Simulation summary

Task: estimate the DFT (r2SCAN) result for Na2Sc2PaS6 in C2/m.
Answer: volume 23.3 Å3/atom

Q: What does DFT (r2SCAN) give for Ca3RhIn in Fmmm?
A: The absorption cross section per unit volume of a small sphere in water from 400 to 700 nm is 32 μm²/μm³ and the absorption cross section per unit volume of a small sphere in water from 700 to 1350 nm is 6.2 μm²/μm³.

Q: What does DFT (r2SCAN) give for Au3Cu4YO12 in #204?
A: The volume is 10.3 Å3/atom.

Q: What does r²SCAN+U give for Na3VS3O12 in #2?
A: The bulk-to-shear modulus ratio is 1.92, the longitudinal elastic wave velocity (vl) is 5.06 km s⁻¹, the transverse acoustic velocity is 2.81 km s⁻¹, the average sound speed v_avg is 3.13 km s⁻¹, the Debye characteristic temperature is 403 K and the minimum phonon thermal conductivity is 1.1 W/(m K).

Task: estimate the DFT (r2SCAN) result for Ga-1212 GaCu2EuSr2O7.
Answer: elastic constant C11 184 GPa, elastic constant C12 79.3 GPa, elastic constant C13 73.5 GPa, elastic constant C22 227 GPa, elastic constant C23 85.0 GPa and elastic constant C33 251 GPa

Task: estimate the r²SCAN+rVV10 result for Fm-3m YN(100) on P4/mmm K2PtCl4(201), fit 2.
Answer: work per unit area to separate the interface into two free surfaces 0.332 J m-2, shortest film–substrate distance 2.92 angstrom and potential step due to the interface dipole 0.0607 eV

Task: estimate the DFT (r2SCAN) result for Ca3Pd4In4 in Immm.
Answer: elastic constant C11 86.7 GPa, elastic constant C12 71.0 GPa, elastic constant C13 62.0 GPa, elastic constant C22 98.2 GPa, elastic constant C23 54.9 GPa and elastic constant C33 117 GPa

Q: What does r²SCAN+U give for Mg4VO5 in C2/m?
A: The density ρ is 4.00 g/cm^3 and the decomposition energy ΔEd (compound minus competing phases) is 4 meV atom⁻¹.

Task: estimate the CCSD(T) embedded in RPA+ result for Ta migration by the interstitial mechanism in ZnS (zinc-blende, charge +4, unpaired electrons: 1) (remark: In r2SCAN a form with the displaced host atom further from the guest, or the host further rearranged, lies up to 0.2 eV below the lowest compact form; r2SCAN's value in the smaller cell, where this and the later corrections are taken, differs from the larger cell's by 0.21 eV; this method missed its lab check).
Answer: 3D migration barrier 1.04 eV

Q: What does N12-SX give for HfCo3B in Pm-3m?
A: The average DOS within approximately ±0.2 eV of the Fermi level is 0.127 states/eV per atom.

Q: What does DFT (LDA) give for Cd3GeI8 in #166 (+0.5% (0001) biaxial strain)?
A: The calculated band-gap energy is 1.54 eV.

Q: What does DFT (r2SCAN) give for La2Ni2GeAs in P-6m2?
A: The plasma frequency is 2.9 eV, the rms Fermi velocity is 0.38 ×10⁶ m/s, the spin-summed density of states at the Fermi energy is 0.45 per eV per atom, the λep is 0.32, the transport electron-phonon coupling constant is 0.33 and the median phonon energy weighted by α_tr²F(ω)/ω is 14 meV.